First-principles data

* ScBr₃ (R-3): r²SCAN+rVV10 magnetic moment 0.00 μB per formula unit